ZrNp2Cs2Se6 in C2/m / r2SCAN+rVV10 / Zr–Se nearest-neighbor distance 2.73 Å / Np–Se nearest-neighbor distance 2.92 Å / Cs–Se nearest-neighbor distance 3.56 Å
Rb2AuHF6 in I4/mmm / DFT (r2SCAN) / H–F nearest-neighbor distance 1.15 Å / Au–F nearest-neighbor distance 1.93 Å / Rb–F nearest-neighbor distance 3.01 Å
K2SrHfH8 in I-4 / DFT (r2SCAN) / Hf–H nearest-neighbor distance 1.96 Å / Sr–H nearest-neighbor distance 2.49 Å / K–H nearest-neighbor distance 2.55 Å
CuPdIrLa2 in P4/nmm / DFT (r2SCAN) / Pd–Cu nearest-neighbor distance 2.62 Å / La–Ir nearest-neighbor distance 2.75 Å
Ir3CrLa2P4 in P-4m2 / DFT (r2SCAN) / Ir–P nearest-neighbor distance 2.36 Å / Cr–P nearest-neighbor distance 2.49 Å / La–P nearest-neighbor distance 3.14 Å
Au2FeCuO6 in C2/c / r2SCAN+U / Cu–O nearest-neighbor distance 1.91 Å / Fe–O nearest-neighbor distance 1.91 Å / Au–O nearest-neighbor distance 1.95 Å
Cs2SnW3O12 in C2 / DFT (r2SCAN) / W–O nearest-neighbor distance 1.80 Å / Sn–O nearest-neighbor distance 2.04 Å / Cs–O nearest-neighbor distance 3.09 Å
ZnPt5Nb in P4/mmm / DFT (r2SCAN) / Pt–Zn nearest-neighbor distance 2.56 Å / Nb–Pt nearest-neighbor distance 2.77 Å / nearest-neighbour spacing d(Pt–Pt) 2.77 Å
RbRhS2 in R-3m / DFT (r2SCAN) / Rh–S nearest-neighbor distance 2.42 Å / Rb–S nearest-neighbor distance 3.22 Å
Cr2InMnO6 in P1 / r2SCAN+U / Cr–O nearest-neighbor distance 1.95 Å / Mn–O nearest-neighbor distance 1.95 Å / In–O nearest-neighbor distance 2.06 Å
Pt5TiSi in P4/mmm / DFT (r2SCAN) / Pt–Si nearest-neighbor distance 2.46 Å / nearest-neighbour spacing d(Pt–Pt) 2.77 Å / Ti–Pt nearest-neighbor distance 2.77 Å
Tc2ReSe4 in P1 / DFT (r2SCAN) / Tc–Se nearest-neighbor distance 2.49 Å / Re–Se nearest-neighbor distance 2.51 Å
FeSn3P6O24 in R3 / r2SCAN+U / P–O nearest-neighbor distance 1.51 Å / Fe–O nearest-neighbor distance 1.97 Å / Sn–O nearest-neighbor distance 2.02 Å
PbAg2K3F9 in P-3m1 / DFT (r2SCAN) / Pb–F nearest-neighbor distance 2.22 Å / Ag–F nearest-neighbor distance 2.25 Å / K–F nearest-neighbor distance 2.73 Å
AlGaCuSr in R3m / DFT (r2SCAN) / Cu–Al nearest-neighbor distance 2.46 Å / Cu–Ga nearest-neighbor distance 2.64 Å / Sr–Cu nearest-neighbor distance 3.17 Å
Mn4MgO4F6 in P1 / r2SCAN+U / Mn–F nearest-neighbor distance 1.87 Å / Mn–O nearest-neighbor distance 1.87 Å / Mg–F nearest-neighbor distance 1.92 Å